Calculated properties

According to r2SCAN+rVV10, SnTa2O6 (space group C2/c, #15) has an E_f of -2.8 eV/atom.
At the r2SCAN level, RbCuNiF6 (space group F-43m) shows an E_f of -2.2 eV/atom.
According to PBEsol, ZrAu (space group Pm-3m, #221) has an E_f of -0.5 eV/atom.
At the r2SCAN level, Zn6S5 (space group I-4m2, #119) shows an E_f of -0.8 eV/atom.
According to PBE, Mg3ZnCdO5 (space group P2/m, #10) has an E_f of -2.0 eV/atom.
At the r2SCAN+rVV10 level, CsPb2F5 (space group I4/mmm, #139) shows an E_f of -2.7 eV/atom.
At the PBE level, LiNd2WO6 (space group P21/c) shows an E_f of -2.7 eV/atom.
At the r2SCAN+rVV10 level, WMoO6 (space group R3, #146) shows an E_f of -2.2 eV/atom.
According to PBE, KH2PO4 (space group Fdd2) has an E_f of -1.8 eV/atom. Experiment gives KH2PO4 (I-42d) a formation enthalpy of -362.7 kcal/mol (298 K, relative to white phosphorus).
According to r2SCAN, PdBi (space group R3m, #160) has an E_f of -0.2 eV/atom.
According to r2SCAN, NaTlMg2F6 (space group R3, #146) has an E_f of -3.3 eV/atom.
According to r2SCAN, Mo2TcB2 (space group P4/mbm, #127) has an E_f of -0.4 eV/atom.